Computed values

With vdW-DF2, we obtain for TiWGe (I4mm, #107) a unit-cell volume of 100.7 Å³ and a number of formula units Z of 2.
Calculations on Y2MnBBi (P2/c, #13) with r2SCAN+rVV10 yield a unit-cell volume of 861.2 Å³ and a number of atoms in the cell of 40.
Calculations on BaSrAu2Si2 (P-6m2) with r²SCAN yield a unit-cell volume of 618.8 Å³ and a number of formula units Z of 4.
With GGA-PBEsol, we obtain for Zr3TiO8 (I-42m) a volume of the unit cell of 262.2 Å³ and a number of atoms in the cell of 24.
With AM05, we obtain for SrCd2S3 (Cmmm, #65) a unit-cell volume of 305.1 Å³ and a number of formula units Z of 2.
With r²SCAN, we obtain for GdCu4Ag (F-43m, #216) a unit cell volume (24 atoms) of 360.0 Å³ and a volume per atom of 15.00 Å³.
With r²SCAN, we obtain for Pb3HgS2Se2 (R3m) a unit cell volume (hexagonal axes, Z = 3) of 638.1 Å³ and a volume per atom of 26.59 Å³.
With GFN1-xTB (tight binding), we obtain for Ga3Al3NP5 (Cm, #8) a unit-cell volume (Z = 2) of 489.2 Å³.
With MACE-MPA-0 (machine-learned potential), we obtain for cubic perovskite yttrium orthoaluminate a unit cell volume (Z = 1) of 51.12 Å³.
Calculations on C16H14N8S2 (P21/c, #14) with r2SCAN+rVV10 yield a unit cell volume of 821.6 Å³ and a number of atoms in the cell of 80.
Calculations on SiGeO4 (Cc, #9) with r2SCAN-L yield a conventional cell volume of 370.9 Å³ and a number of formula units Z of 4.
With MACE-MPA-0 (machine-learned potential), we obtain for Fe3CoPt4 (C2/m, #12) a cell volume of 223.3 Å³ and a number of atoms in the cell of 16.
Calculations on NbW4Mo (C2/m) with MACE-MPA-0 (machine-learned potential) yield a cell volume V of 196.0 Å³ and a number of formula units Z of 2.
Calculations on potassium tetrafluoroiodate (I4/mcm, #140) with r²SCAN yield a cell volume V (24 atoms) of 456.7 Å³.
With MACE-MPA-0 (machine-learned potential), we obtain for YZrNO2 (Pmma) a unit cell volume (Z = 2) of 142.5 Å³.
Calculations on La5Si4 (P6/mmm, #191) with r²SCAN yield a unit cell volume of 488.7 Å³ and a number of atoms in the cell of 18.
With DFT-LDA, we obtain for MoWSe4 (P-6m2, #187) a unit-cell volume of 117.2 Å³ and a number of formula units Z of 1.
With MACE-MPA-0 (machine-learned potential), we obtain for GaAlN2 (P3m1, #156) a cell volume V of 44.81 Å³ and a number of atoms in the cell of 4.
Calculations on B2PSb (R3m, #160) with r²SCAN yield a conventional cell volume (hexagonal axes, 12 atoms) of 178.0 Å³.
With r²SCAN, we obtain for copper iron selenide (I-42d, #122) a unit-cell volume (16 atoms) of 337.6 Å³ and a volume per atom of 21.10 Å³.
Calculations on HfWS2Te2 (P3m1, #156) with optPBE-vdW yield a volume of the conventional unit cell (Z = 1) of 151.1 Å³ and a volume per atom of 25.18 Å³.
With PET-OMat-S (machine-learned potential), we obtain for Cu2CaSiSSe3 (Cm, #8) a volume of the conventional unit cell (16 atoms) of 359.6 Å³.
With r²SCAN, we obtain for Cd3BiSbAs2 (P-6m2) a unit-cell volume (7 atoms) of 238.4 Å³ and a volume per atom of 34.06 Å³.
With GGA-PBE, we obtain for PdNiAuZn (F-43m, #216) a cell volume V (16 atoms) of 231.5 Å³ and a volume per atom of 14.47 Å³.
Calculations on Ir3Ag2Cu2 (I4mm) with SevenNet-l3i5 (machine-learned potential) yield a cell volume of 209.8 Å³ and a number of atoms in the cell of 14.
With GGA-PBEsol, we obtain for ZrTiSi4 (P2/c) a conventional cell volume (12 atoms) of 180.8 Å³.
Calculations on CsW3Cl9 (P-3, #147) with r2SCAN+U+rVV10 yield a unit-cell volume of 649.2 Å³, a number of formula units Z of 2 and a volume per atom of 24.97 Å³.
Calculations on anti-NiAs-type rhodium monoboride with r2SCAN+rVV10 yield a cell volume of 40.16 Å³ and a number of atoms in the cell of 4.
With r²SCAN, we obtain for Zr36Au16SiC18P (Pm, #6) a conventional cell volume (Z = 1) of 1219 Å³.
With r²SCAN, we obtain for Ta6Fe7 μ phase a volume of the conventional unit cell (hexagonal axes, 39 atoms) of 556.9 Å³ and a volume per atom of 14.28 Å³.
With SevenNet-0 (machine-learned potential), we obtain for AgZnGaS3 (Cm) a conventional cell volume (Z = 2) of 258.6 Å³ and a volume per atom of 21.55 Å³.
Calculations on YbCu2Si2 (I4/mmm, #139) with HSE yield a volume of the conventional unit cell of 161.1 Å³ and a number of formula units Z of 2.